First-principles data

crystal  space group  system  method  remark  work function [eV]  observed
Sc5SbSe5  C2/m  (20-1) surface, ending in Sc3SbSe2 over Sc2Se3  r²SCAN  -  3.59  -
La3Rh4Ga2Si2  Immm  (010) surface, ending in La3Rh4Ga2Si2 over La3Rh4Ga2Si2  r²SCAN  -  3.56  -
ScZrFe3Ge  P63mc  (10-10) surface  r²SCAN  -  4.47  -
corundum-type Ti2O3(11-23) slab  -  -  r²SCAN  -  2.94  Ti2O3 (R-3c): work function 3.9 eV (single crystal, (10-12) face, UHV cleaved)
Hf2Ni(312) slab  I4/mcm, no. 140  without spin polarization  r²SCAN  -  3.92  -
In2Te(001) slab  C2/m, no. 12  film 12.4 angstroms in thickness  LDA  doubtful  4.52  -
AcIn3(10-11) slab  P6_3/mmc, no. 194  -  r2SCAN+rVV10  -  3.86  -
Nb5Ge4  Pnma  (101) surface  PBEsol  -  4.27  -